Simulation summary

Compound  Symmetry  System  Method  Remark  Result  experiment
Sn3Pd4Mg  #139  -  r2SCAN  -  bulk modulus 119 GPa  -
Sn2AlTlF8  #2  -  r2SCAN shifted to the HSE06 gap  -  589 nm refractive index along an indicatrix axis inclined at 48° to a 1.73; refractive index at 589 nm at 10° to the c axis 1.79; real part of the refractive index at 589 nm with the electric field 48° off the b axis 1.84  -
Bi2ClF5  Immm  -  r2SCAN  -  average Bader charge of Bi 2.25 e; average Bader charge of Cl -0.70 e; average Bader charge of F -0.76 e  -
ordered In0.25Ga0.75P  #38  Mg dopant on an In site (Mg_In), 1 in every 4 substituted  PET-OMat-S (machine-learned potential)  -  substitution energy -0.15 eV  -
Al4GaAs3N2  #160  -  PBEsol  -  minimum optical phonon frequency ω_min at the Γ point (imaginary modes negative) 48.36 cm⁻¹  -
Ac2ScGaO6  Fm-3m  -  HSE06  -  calculated smallest valence-to-conduction band separation at the same k-point 5.24 eV; calculated SOC-corrected band gap 5.18 eV; calculated lowest direct energy gap with spin–orbit effects 5.18 eV  -
ZnPt6Ni5  #71  -  r2SCAN  -  Vzz(Zn) -1.63 ×10²¹ V/m²; (Vxx − Vyy)/Vzz at the Zn site 0.18; magnitude of the Zn quadrupole coupling constant 4.82 MHz; highest-frequency Zn NQR line 1.44 MHz  -
Ga3PtCa  #107  -  r2SCAN  -  absorption cross section per unit volume of a small sphere in water from 400 to 700 nm 22 μm²/μm³; absorption cross section per unit volume of a small sphere in water from 700 to 1350 nm 4.0 μm²/μm³  -
KAlO2  Fd-3m  -  r2SCAN  -  shear modulus 41 GPa; E 108 GPa  -
Al3Nb2Y4C3  #15  -  r2SCAN  -  average Bader charge of Y 1.64 e; average Bader charge of Nb 1.22 e; average Bader charge of Al -0.97 e; average Bader charge of C -2.02 e  -
β-silicon nitride  -  As dopant on a Si site (As_Si), under the most favorable growth conditions for the defect  r2SCAN with HSE06 band edges  further charges may be stable  formation energy (EF = Eg/2) 4.10 eV  -
Li2O(111)/BeO(0001)A  -  -  r2SCAN+rVV10  -  ideal work of separation (W_sep) 1.23 J/m2; minimum atom–atom distance between film and substrate 1.67 Å; interface dipole Δ -1.10 eV  -
CaEuCN2Br2  #8  -  HSE06  -  calculated smallest valence-to-conduction band separation at the same k-point 3.35 eV  -
a-Hf23.3Y10.2Al1.8O64.7  -  -  r2SCAN+rVV10  a learned potential made the glass  mass density 7.964 g cm⁻³; E 132.904 GPa; average cation coordination number 6.284; avg. bond length 2.152 Å; energy of formation from the elements -3.751 eV/atom  -
Mg2Sc  #191  -  r2SCAN  -  d(log moment)/d(log volume) 0.79; bulk modulus −V(∂P/∂V) 46.6 GPa  -
Au3KCs2C6  #12  -  PBEsol  doubtful: it relaxed to a cell whose proportions differ from the given one's by over 8%  effective mass of electrons 0.37 mₑ  -
UAg2CeO2Se2  #99  -  r2SCAN  -  ρλ along the worst axis 217 ×10⁻¹⁶ Ω m²; transport spin polarisation 40 %  -
GaMgAgTe3  #20  -  HSE06  -  heat of formation -0.61 eV/atom  -
ordered Ti0.75Zr0.25  #187  in the unit cell of Sc3Zr  PBEsol  -  mean nearest-neighbor separation 3.087 Å; average Ti-site bond length (12 nearest neighbors) 3.184 Å  -
Co6Ge2P  #189  -  r2SCAN  -  interband imaginary permittivity ε″ at 3 eV 15; interband imaginary permittivity ε″ at 5 eV 9.0  -
In7Pt2Ca  #139  -  r2SCAN  -  plasma frequency 5.47 eV; Fermi velocity vF (rms) 9.26 ×10⁵ m/s; interconnect figure of merit ρλ 15.8 ×10⁻¹⁶ Ω m²; ωp,min 4.79 eV; largest intraband plasma frequency 5.79 eV; resistivity scaling figure of merit ρλ for the best axis 14.2 ×10⁻¹⁶ Ω m²  -
In2AgSc  #123  P4/mmm atomic arrangement with 33% mixed pairs  PBEsol  -  density of states N(E) averaged over approximately EF ± 0.4 eV 0.553 states/eV per atom  -
Cr2PdAg2S6  #12  -  r2SCAN  -  conduction-band density-of-states effective mass 3.0 mₑ; Nc at 300 K 1.3e+20 per cm³; E(next same-spin CB) − E(lowest CB) 0.00 eV; mh* 2.1 mₑ; hole DOS effective mass 2.7 mₑ; NV (300 K) 1.1e+20 per cm³  -
Ga3Ru4Mn  #166  -  r2SCAN  not the ground state  minimum optical phonon frequency ω_min at the Γ point (imaginary modes negative) 117.1 cm⁻¹  -
Ba7HfB6O18  #148  -  r2SCAN shifted to the HSE06 gap  -  direct optical absorption onset E_onset at 1 μm⁻¹ 6.32 eV; calculated absorption onset energy minus bandgap 0.32 eV; direct optical absorption onset E_onset at 10 μm⁻¹ 6.51 eV; α_direct at λ = 589 nm 0.00 per μm; η_max of an ideal 0.5 μm thick solar cell (direct transitions only) 0.0 %  -
Mo3Cr3Si2  #148  superlattice with 2/2 periodicity  mBEEF  -  heat of formation -0.13 eV/atom  -
TiBaS4  #15  -  r2SCAN+rVV10 and r2SCAN  -  ν of the strongest IR band 417 cm⁻¹; intensity of the strongest infrared line 670 km/mol; summed IR intensity ΣI_IR 2204 km/mol; wavenumber of the highest-lying longitudinal polar phonon 504 cm⁻¹  -
IrRh2CaC  #123  193Ir Mössbauer spectrum  r2SCAN  -  isomer shift (IS) at the Ir site relative to Ir metal -0.22 mm/s  -
Mn2Mg11O13  #71  -  r2SCAN+U shifted to the HSE06 gap  -  RI (long-wavelength limit) 1.76; electronic contribution to the dielectric constant 3.08; optical constant n at 589 nm 1.78; optical anisotropy Δn in the long-wavelength limit 0.014; birefringence (λ = 589 nm) 0.016; Vd 52  -
FeScGe2  #55  -  r2SCAN  -  shear modulus 74 GPa; E 180 GPa  -
InAs  P63/mmc  -  HSE06  -  calculated Eg 0.00 eV  InAs (F-43m): band gap 0.35 eV (bulk)
AlZnSbTe  #160  Fe dopant on a Zn site (Fe_Zn)  r2SCAN+rVV10 with HSE06 band edges  -  number of singly occupied orbitals in the +1 charge state 5; number of singly occupied orbitals in the 0 charge state 4; number of singly occupied orbitals in the -1 charge state 3  -